Computed values

r2SCAN+rVV10 gives ordered LaSb0.5P0.5 (P4/mmm, No. 123) an interband part of Im ε(ω) at a photon energy of 3 eV of 9.7 and an interband part of Im ε(ω) at a photon energy of 5 eV of 8.1.
DFT-r2SCAN gives Y5B2 (P-6m2, No. 187) a density of 4.67 g/cm^3, a signed distance to the hull of all other phases (positive above) of 63 meV per atom, an atomisation energy per atom of 4.92 eV atom⁻¹ and an electronic DOS g(EF) of 0.60 per eV per atom.
r2SCAN+U predicts that Li3MnO4 (Pmn21, No. 31) has a largest phonon frequency in the Brillouin zone of 883 cm-1, a highest Γ-point LO phonon wavenumber of 880 cm-1, an average phonon frequency of 418 cm-1, a TD derived from the average phonon frequency of 801 K, a largest gap in the phonon spectrum of 193 cm-1 and a zero-point energy of 77.7 meV per atom.
G₀W₀@HSE06 with spin-orbit coupling predicts that tetradymite-type Sb2Te2Se (R-3m) has a signed inversion gap at the G0W0 level (negative when bands are inverted) of 0.20 eV, a classification margin from one-shot GW of 0.20 eV and a persistent inversion energy in the single-shot GW approximation of 0.20 eV.
DFT-r2SCAN gives Pt5Cu2Sn (Pbam) a per-atom electron population of the occupied Sn(5p) states of 2.7 and a Sn 5p-band center vs. EF (occupied states) of -4.94 eV.
DFT-r2SCAN gives Mg2Rh5GaB2 (P4/mbm, No. 127) an unscreened free-electron (Drude) plasma energy of 4.14 eV, a lowest bare plasma energy over all polarisations of 3.32 eV, a position of the lowest plasmon resonance of 17.13 eV, a solar absorptance of an opaque sample of 44 %, a visible light transmission (VLT) through a 10 nm film of 29 % and a spectral extent of optical hyperbolicity of 0.00 eV.
DFT-r2SCAN predicts that Fe7Rh (Im-3m, No. 229) has a magnetisation μ0M of 2.40 T and an electron spin polarisation at εF of -69 %.
r2SCAN+rVV10 predicts that RbLiMnSe2 (I-4m2, No. 119) has an E_hull of 0.0 meV per atom, an atomisation energy per atom of 3.58 eV atom⁻¹ and a density of 4.11 g/cm^3.
DFT-r2SCAN predicts that YCo2Zn5 (Immm) has an Y 4d projected DOS at the Fermi level (states/eV per Y atom) of 0.53, a Co 3d projected DOS at the Fermi level (states/eV per Co atom) of 0.61 and a Zn 3d projected DOS at the Fermi level (states/eV per Zn atom) of 0.008.
PBEsol+SOC predicts that Al2O3 (P63/mmc, No. 194) has a calculated Eg^dir of 4.256 eV. When Al2O3 (α, R-3c) is measured, the band gap is 8.8 eV (direct).
PET-OMat-S (machine-learned potential) gives Mo2Ag2Cu (I4mm) (remark: without LO-TO splitting) a highest-frequency Γ mode without LO–TO splitting of 211 cm-1.
DFT-r2SCAN gives YZn3N3 (P63/mmc, No. 194) (at 600 K) a lattice contribution to the thermal conductivity parallel to a of 3.5 W m⁻¹ K⁻¹, a lattice thermal conductivity along the b axis of 3.5 W m⁻¹ K⁻¹ and a lattice thermal conductivity κl in the c direction of 2.7 W m⁻¹ K⁻¹.